DFT results

Q: What does r2SCAN meta-GGA give for CoNi2Sb in P4/mmm?
A: The quadrupole coupling size (Co) is 18.6 MHz, the highest NQR line (Co) is 3.99 MHz, the field gradient Vzz (Sb) is 1.72 ×10²¹ V/m², the field gradient's asymmetry (Sb) is 0.00, the quadrupole coupling size (Sb) is 22.5 MHz and the highest NQR line (Sb) is 6.76 MHz.

Q: What does r²SCAN+rVV10 give for barium disulfide (BaS2) in Immm?
A: The quadrupole coupling size (S) is 46.1 MHz and the highest NQR line (S) is 23.1 MHz.

Q: What does r2SCAN meta-GGA give for B4H16LiMgRb in Aea2?
A: The quadrupole coupling size (Li) is 0.060 MHz, the highest NQR line (Li) is 0.032 MHz, the field gradient Vzz (Mg) is 0.71 ×10²¹ V/m², the field gradient's asymmetry (Mg) is 0.74, the quadrupole coupling size (Mg) is 3.43 MHz and the highest NQR line (Mg) is 0.948 MHz.

Task: estimate the r²SCAN+U result for Ac3CoCu2O9 in P-3m1.
Answer: quadrupole coupling size (Co) 108 MHz and highest NQR line (Co) 22.5 MHz

Q: What does r²SCAN+rVV10 give for Cs3Sc3ZrS8 in R-3m?
A: The quadrupole coupling size (Sc) is 3.47 MHz, the highest NQR line (Sc) is 0.728 MHz, the field gradient Vzz (Zr) is 1.44 ×10²¹ V/m², the field gradient's asymmetry (Zr) is 0.00, the quadrupole coupling size (Zr) is 6.13 MHz and the highest NQR line (Zr) is 1.84 MHz.

Q: What does r2SCAN meta-GGA give for CuP3Sr2Zn2 in P6_3/mmc?
A: The quadrupole coupling size (Cu) is 65.8 MHz, the highest NQR line (Cu) is 32.9 MHz, the field gradient Vzz (Zn) is 1.14 ×10²¹ V/m², the field gradient's asymmetry (Zn) is 0.00, the quadrupole coupling size (Zn) is 3.35 MHz and the highest NQR line (Zn) is 1.01 MHz.

Q: What does r2SCAN meta-GGA give for AlCaNY2 in P4/mmm?
A: The quadrupole coupling size (N) is 0.136 MHz and the highest NQR line (N) is 0.102 MHz.

Q: What does r²SCAN+rVV10 give for C7H7NO4S in P2_1/c?
A: The quadrupole coupling size (S) is 2.90 MHz and the highest NQR line (S) is 1.49 MHz.

Task: estimate the r2SCAN meta-GGA result for Sc3Zr3FeSb2 in P-62m.
Answer: quadrupole coupling size (Sb) 5.13 MHz and highest NQR line (Sb) 1.54 MHz

Task: estimate the r²SCAN+rVV10 result for CsS2V in C2/c.
Answer: quadrupole coupling size (V) 10.0 MHz, highest NQR line (V) 2.14 MHz, field gradient Vzz (S) -3.37 ×10²¹ V/m², field gradient's asymmetry (S) 0.79, quadrupole coupling size (S) 5.66 MHz and highest NQR line (S) 3.11 MHz

Q: What does r²SCAN+U give for CrNa3O8Sc3 in R-3m?
A: The quadrupole coupling size (Sc) is 21.0 MHz, the highest NQR line (Sc) is 4.50 MHz, the field gradient Vzz (Cr) is 10.7 ×10²¹ V/m², the field gradient's asymmetry (Cr) is 0.05, the quadrupole coupling size (Cr) is 38.7 MHz and the highest NQR line (Cr) is 19.3 MHz.

Task: estimate the r2SCAN meta-GGA result for Ag3F6GeI2 in C2/m.
Answer: quadrupole coupling size (I) 507 MHz and highest NQR line (I) 151 MHz

Q: What does r2SCAN meta-GGA give for In9Ni2Sr in P6/mmm?
A: The quadrupole coupling size (Ni) is 3.89 MHz and the highest NQR line (Ni) is 1.95 MHz.

Task: estimate the r2SCAN meta-GGA result for BaGeN2 in I-42d.
Answer: quadrupole coupling size (Ge) 16.4 MHz, highest NQR line (Ge) 2.74 MHz, field gradient Vzz (N) 5.12 ×10²¹ V/m², field gradient's asymmetry (N) 0.09, quadrupole coupling size (N) 2.53 MHz and highest NQR line (N) 1.96 MHz

Q: What does r²SCAN+rVV10 give for C14H30O22S2Zn in P-1?
A: The quadrupole coupling size (S) is 3.52 MHz and the highest NQR line (S) is 1.87 MHz.

Task: estimate the r2SCAN meta-GGA result for ScSnV in P4/nmm.
Answer: quadrupole coupling size (V) 1.29 MHz, highest NQR line (V) 0.277 MHz and field gradient Vzz (Sn) 0.02 ×10²¹ V/m²

Task: estimate the r2SCAN meta-GGA result for In2Mg2SrZn2 in R-3m.
Answer: quadrupole coupling size (Mg) 0.220 MHz, highest NQR line (Mg) 0.066 MHz, field gradient Vzz (Zn) 7.22 ×10²¹ V/m², field gradient's asymmetry (Zn) 0.00, quadrupole coupling size (Zn) 21.3 MHz and highest NQR line (Zn) 6.39 MHz

Q: What does r2SCAN meta-GGA give for Cr4NbSc in F-43m?
A: The quadrupole coupling size (Nb) is 19.5 MHz, the highest NQR line (Nb) is 3.20 MHz, the field gradient Vzz (Cr) is -1.58 ×10²¹ V/m², the field gradient's asymmetry (Cr) is 0.78, the quadrupole coupling size (Cr) is 5.73 MHz and the highest NQR line (Cr) is 3.14 MHz.

Task: estimate the r2SCAN meta-GGA result for Br2ILi6N in C2/m.
Answer: quadrupole coupling size (I) 316 MHz, highest NQR line (I) 94.2 MHz, field gradient Vzz (Br) -6.48 ×10²¹ V/m², field gradient's asymmetry (Br) 0.74, quadrupole coupling size (Br) 48.4 MHz and highest NQR line (Br) 26.3 MHz

Task: estimate the r2SCAN meta-GGA result for Hf2InZr in P4/mmm.
Answer: quadrupole coupling size (Zr) 16.9 MHz, highest NQR line (Zr) 5.06 MHz, field gradient Vzz (In) 0.85 ×10²¹ V/m², field gradient's asymmetry (In) 0.00, quadrupole coupling size (In) 15.8 MHz and highest NQR line (In) 2.63 MHz

Q: What does r2SCAN meta-GGA give for Bi2CrO6 in Aea2?
A: The quadrupole coupling size (Cr) is 17.7 MHz and the highest NQR line (Cr) is 8.85 MHz.

Task: estimate the r2SCAN meta-GGA result for InMg2SiSr in I4mm.
Answer: quadrupole coupling size (Mg) 3.18 MHz, highest NQR line (Mg) 0.843 MHz, field gradient Vzz (In) -1.96 ×10²¹ V/m², field gradient's asymmetry (In) 0.00, quadrupole coupling size (In) 36.5 MHz and highest NQR line (In) 6.08 MHz

Task: estimate the r2SCAN meta-GGA result for Sc2Ir5GeSi2 in P4/mbm.
Answer: quadrupole coupling size (Ge) 3.03 MHz, highest NQR line (Ge) 0.505 MHz and field gradient Vzz (Si) -1.89 ×10²¹ V/m²

Q: What does r2SCAN meta-GGA give for BiCo2Y5 in I4/mcm?
A: The quadrupole coupling size (Bi) is 47.4 MHz and the highest NQR line (Bi) is 7.86 MHz.